According to PBE+D3, ZnTe has a unit cell volume of 230.9 Å³ and a number of formula units Z of 4. According to r2SCAN, CdNpVO6 in C2/c has a unit cell volume (Z = 4) of 513.0 Å³. According to PBEsol, CuAu-ordered Ga0.5Al0.5As has a unit cell volume (4 atoms) of 92.02 Å³ and a volume per atom of 23.00 Å³. According to SevenNet-l3i5+D3(BJ) (machine-learned potential), LiBiO3 in R-3c, no. 167 has a unit cell volume (hexagonal axes, Z = 6) of 366.3 Å³ and a volume per atom of 12.21 Å³. According to PW91, Ta2NbN3 in P-6 has a unit cell volume of 70.14 Å³ and a number of formula units Z of 1. According to r2SCAN, ScPd3Ag in Cmmm has a unit cell volume of 320.0 Å³ and a number of atoms in the cell of 20. According to PBE, LiMgPdSn in F-43m, no. 216 has a unit cell volume (16 atoms) of 277.3 Å³. At the HSE06 level, CdHg2ZnTe4 in I-4, no. 82 shows a unit cell volume of 538.1 Å³ and a number of atoms in the cell of 16. At the r2SCAN+rVV10 level, Ra2PdO3 in Immm, no. 71 shows a unit cell volume (Z = 2) of 222.9 Å³. According to PET-OMat-S (machine-learned potential), VReP2 in P-3m1 has a unit cell volume of 54.88 Å³ and a number of formula units Z of 1. At the r2SCAN level, Pb2HgS2Cl2 in C2/m, no. 12 shows a unit cell volume of 416.2 Å³, a number of atoms in the cell of 14 and a volume per atom of 29.73 Å³. At the r2SCAN+U level, K3Fe5F15 in Pbam shows a unit cell volume of 1291 Å³ and a number of formula units Z of 4. According to PBE, ZrZn3 in Fm-3m, no. 225 has a unit cell volume of 263.3 Å³ and a number of atoms in the cell of 16. At the r2SCAN level, MgCd2Te3 in Cc, no. 9 shows a unit cell volume of 833.8 Å³ and a number of formula units Z of 4. According to MACE-MPA-0 (machine-learned potential), FeCo2B in Pnma, no. 62 has a unit cell volume (Z = 4) of 152.9 Å³. According to r2SCAN, Pb2SbTaO6 in P4/mmm, no. 123 has a unit cell volume of 142.9 Å³ and a number of atoms in the cell of 10.